First-principles data

InBe31PTe31 (P1)
functional: a learned potential, harmonic, at constant volume, without any electrons' part, on a structure that the potential relaxed and DFT didn't
harmonic heat capacity at 298 K by a learned potential: 1312 J/(mol K)

V2Ga4O11 (P2_13)
functional: a learned potential, harmonic, at constant volume, without any electrons' part, on a structure that the potential relaxed and DFT didn't
harmonic heat capacity at 298 K by a learned potential: 303 J/(mol K)

Fe3SrNa4P4O16 (Pm)
functional: a learned potential, harmonic, at constant volume, without any electrons' part, on a structure that the potential relaxed and DFT didn't
harmonic heat capacity at 298 K by a learned potential: 493 J/(mol K)

InCu3O3 (P2/c)
functional: PET-MAD, harmonic, at constant volume, on a structure that the potential relaxed and DFT didn't
harmonic heat capacity at 298 K by a learned potential: 143.5 J/(mol K)

Ti2ZrN4 (Cmcm)
functional: PET-MAD, harmonic, at constant volume, on a structure that the potential relaxed and DFT didn't
harmonic heat capacity at 298 K by a learned potential: 127.4 J/(mol K)

Lu2Sr2O5 (Pbam)
functional: PET-MAD, harmonic, at constant volume, on a structure that the potential relaxed and DFT didn't
harmonic heat capacity at 298 K by a learned potential: 191.7 J/(mol K)

Be2Na5BF12 (I4_1/acd), element: Na
functional: a learned potential, harmonic, at constant volume, on a structure that the potential relaxed and DFT didn't
harmonic heat capacity at 298 K by a learned potential: 382 J/(mol K)

RuIn2O5 (Pnma)
functional: PET-OMat, harmonic, at constant volume, on a structure that the potential relaxed and DFT didn't
harmonic heat capacity at 298 K by a learned potential: 158.4 J/(mol K)

Zr8Pb3Ca5O24 (Pmc2_1), element: Pb
functional: a learned potential, harmonic, at constant volume, without any electrons' part, on a structure that the potential relaxed and DFT didn't
harmonic heat capacity at 298 K by a learned potential: 804 J/(mol K)

Ta7NiSi4 (Amm2)
functional: a learned potential, harmonic, at constant volume, without any electrons' part, on a structure that the potential relaxed and DFT didn't
harmonic heat capacity at 298 K by a learned potential: 268 J/(mol K)

Al9CaSr4 (R-3m), element: Al
functional: a learned potential, harmonic, at constant volume, on a structure that the potential relaxed and DFT didn't
harmonic heat capacity at 298 K by a learned potential: 328 J/(mol K)

CuLa2SrO5 (C2/m)
functional: PET-OMat, harmonic, at constant volume, on a structure that the potential relaxed and DFT didn't
harmonic heat capacity at 298 K by a learned potential: 195.3 J/(mol K)